Crystal	Symmetry	Case	Functional	Remark	Result
LaY3Bi2AsTe	C2/m	-	HSEsol	-	density of states within about 0.4 eV of the Fermi level 0.278 states/eV per atom
FeIn2Se4 (iron indium selenide)	I-4	copper dopant on an iron site (Cu_Fe), on 1 of 5 sublattice sites	GGA-PBEsol	-	density of states within about 0.4 eV of the Fermi level 0.377 states/eV per atom; spin polarisation near the Fermi level -71.80 %; net spin moment of the cell 17 μB; largest spin moment on one atom 3.252 μB
ε-titanium monoxide	-	platinum dopant on a titanium site (Pt_Ti) (6-fold site), on 1 of 18 sublattice sites	r²SCAN	-	density of states within about 0.4 eV of the Fermi level 0.236 states/eV per atom
Mg3NbIr4	P4/mmm	-	r²SCAN+SOC	-	density of states within about 0.4 eV of the Fermi level 0.247 states/eV per atom
VNbMo2O10	P4mm	neutral C interstitial, 28-atom cell	GGA-PBEsol	-	density of states within about 0.4 eV of the Fermi level 0.256 states/eV per atom; spin polarisation near the Fermi level 0.33 %; net spin moment of the cell 1.201 μB; largest spin moment on one atom 0.447 μB
La2Pt6Pd2P	Cm	neutral platinum vacancy (V_Pt) (6-fold site), calculated in a cell of 33 atoms	r²SCAN	-	density of states within about 0.4 eV of the Fermi level 0.438 states/eV per atom
FeRh2In	R-3m	+2% biaxial strain in (0001), no Poisson relaxation	r²SCAN	not the ground state	density of states within about 0.4 eV of the Fermi level 0.616 states/eV per atom; highest zone-centre vibration of the computed cell 199.3 cm⁻¹; largest spin moment on one atom 3.586 μB; energy relative to the unstrained cell 15.61 meV/atom; mean in-plane stress, positive in tension 7.926 GPa
Ba5InAl5	P-6m2	-	DFT-LDA	-	density of states within about 0.4 eV of the Fermi level 0.657 states/eV per atom